Crystal	Space group	Case	Theory	Result
TiPdGe	F-43m	-	LDA	lowest optical phonon frequency at Γ (imaginary shown as negative) 212.8 cm⁻¹
antifluorite Rb2S	Fm-3m	under an applied pressure of 6 GPa	LDA	lowest optical phonon frequency at Γ (imaginary shown as negative) 111.9 cm⁻¹; direction-averaged optical dielectric constant 3.628; static refractive index n(0) averaged over directions 1.905; linear birefringence (e-ray index minus o-ray index) 0.000
NiAs-type PtSb	P63/mmc	-	LDA	lowest optical phonon frequency at Γ (imaginary shown as negative) 54.61 cm⁻¹
Li2CaPbO4	I-42m	-	PET-OMAD-S (machine-learned potential)	lowest optical phonon frequency at Γ (imaginary shown as negative) 185.2 cm⁻¹
1T-SnSSe	-	biaxially strained by +3% in the (0001) plane, cell otherwise fixed	LDA	lowest optical phonon frequency at Γ (imaginary shown as negative) 143.4 cm⁻¹
W2BSi	P-6m2	-	r2SCAN	lowest optical phonon frequency at Γ (imaginary shown as negative) 150.4 cm⁻¹; ab-plane electron-phonon resistivity at 300 K 65.78 uOhm cm; phonon-induced electrical resistivity in the c direction at 300 K 30.74 uOhm cm; EPC constant λ 1.009; conduction-electron mean free path at 300 K 2.535 nm
cristobalite-type BPO4	I-4	(100) plane strained biaxially by +1.5%	PBEsol	lowest optical phonon frequency at Γ (imaginary shown as negative) 212.4 cm⁻¹; κl,avg (300 K) 42.78 W/(m·K); 300 K lattice thermal conductivity (LTC) transverse to the c axis 44.34 W/(m·K); c-axis lattice thermal conductivity at 300 K 39.64 W/(m·K); average lattice thermal conductivity of the isotopically pure crystal at 300 K 42.95 W/(m·K)
NaN3	R-3m	-	PET-OMAD-S (machine-learned potential)	lowest optical phonon frequency at Γ (imaginary shown as negative) 119.8 cm⁻¹